crystal	space group	functional	result
ordered Hf0.5Zr0.5O2	Pc	SevenNet-l3i5 (machine-learned potential)	cell volume 138.6 Å³; number of atoms in the cell 12
NaSb	P2_1/c	rVV10	unit-cell volume 483.8 Å³; number of formula units Z 8
Ir2Si3Se3	R-3	r2SCAN+rVV10	unit-cell volume (hexagonal axes, Z = 12) 1795 Å³
AgLi2Sn	F-43m	PBE	volume of the conventional unit cell 286.4 Å³; number of formula units Z 4; volume per atom 17.90 Å³
Cd2Hf2N	P-3m1	LDA	volume of the conventional unit cell (Z = 1) 83.30 Å³; volume per atom 16.66 Å³
Ca3Co2O6	R-3c	r2SCAN	unit cell volume (hexagonal axes) 733.3 Å³; number of atoms in the cell 66; volume per atom 11.11 Å³
Ge4MoTi	F222	r2SCAN	cell volume V (Z = 4) 371.6 Å³
Mo4NbTi	P3m1	optB86b-vdW	cell volume (6 atoms) 95.14 Å³; volume per atom 15.86 Å³
Cu2In	C2/c	r2SCAN	cell volume V 177.4 Å³; number of atoms in the cell 12; volume per atom 14.79 Å³
PbS3SeSn3	P4/mmm	PET-OMat-S (machine-learned potential)	unit cell volume 210.2 Å³; number of formula units Z 1
C2SiZr	R3m	r2SCAN+SOC	unit cell volume (hexagonal axes) 320.0 Å³; number of formula units Z 6; volume per atom 13.33 Å³
Ag2SeTe2	C2/m	BEEF-vdW	unit cell volume (Z = 2) 279.2 Å³
GeO3Ti	R-3	r2SCAN	cell volume V (hexagonal axes, 30 atoms) 438.3 Å³
NNi2Zr6	C2/m	r2SCAN	unit cell volume 324.0 Å³; number of formula units Z 2; volume per atom 18.00 Å³
FK	Fm-3m	PBE	cell volume V (8 atoms) 158.9 Å³; volume per atom 19.87 Å³
CNTa2Ti2	P3m1	r2SCAN	unit-cell volume (Z = 1) 78.95 Å³; volume per atom 13.16 Å³
layered perovskite Sr2RuO4	I4/mmm	r2SCAN	volume of the conventional unit cell 191.9 Å³; number of formula units Z 2
CaO3Ti	Amm2	PET-MAD-S 1.6 (machine-learned potential)	conventional cell volume 115.9 Å³; number of formula units Z 2
cubic O3Re	-	HSE06	unit cell volume (Z = 1) 51.81 Å³
N5Sc4Ta	Immm	r2SCAN+rVV10	volume of the unit cell (20 atoms) 219.8 Å³; volume per atom 10.99 Å³
heazlewoodite (Ni3S2)	-	PBE	unit cell volume (hexagonal axes, Z = 3) 202.4 Å³
GePdPt3Si3	Pm	revPBE	cell volume V (Z = 1) 128.0 Å³
AgInSn	P3m1	PBE	volume of the conventional unit cell 72.04 Å³; number of formula units Z 1
Sb2Te3	P-3m1	optB88-vdW	conventional cell volume (Z = 1) 177.7 Å³